| Formula | Symmetry | Method | Result |
|---|---|---|---|
| C$_{4}$H$_{12}$N$_{10}$O$_{8}$ | P$\bar{1}$ | r²SCAN+rVV10 | energy above the convex hull 390 meV per atom; cohesive energy of the solid 4.17 eV atom⁻¹; volumetric mass density 1.78 g/cm^3 |
| C$_{2}$H$_{14}$B$_{2}$N$_{2}$ | P2$_{1}$/c | r²SCAN + SOC | VB spin splitting 0.00 meV; valence-band linear Rashba/Dresselhaus spin-splitting coefficient 0.00 eV Å; conduction-band spin splitting Δ$_{c}$ 0.00 meV; k-linear conduction-band spin-splitting coefficient 0.00 eV Å |
| CaNiO$_{3}$ | P6$_{3}$/mmc | r²SCAN+U | energy above the convex hull 82 meV per atom; volumetric mass density 4.47 g/cm^3 |
| CrAs$_{2}$ | P6$_{3}$/mmc | GGA-PBEsol | formation enthalpy -0.05 eV atom⁻¹ |